DFT results

PtTlAsO6 (P312)
functional: r2SCAN
unit-cell volume: 105.6 Å³
number of atoms in the cell: 9

VTiFrF6 (Imma)
functional: r2SCAN+U
unit-cell volume (Z = 4): 601.9 Å³